Calculated properties

compound; symmetry; method; result
NiFeTi2O6; P1; r²SCAN+U; "volume of the unit cell 103.7 Å³; number of atoms in the cell 10; volume per atom 10.37 Å³"
ErMgAu; No. 189; r²SCAN; "volume of the conventional unit cell (9 atoms) 197.6 Å³; volume per atom 21.96 Å³"
Mg2Re2Te5; R-3; r²SCAN; "unit cell volume (hexagonal axes, Z = 9) 2905 Å³; volume per atom 35.87 Å³"
Nb2MoAl; No. 221; MS1; "cell volume 269.0 Å³; number of atoms in the cell 16; volume per atom 16.81 Å³"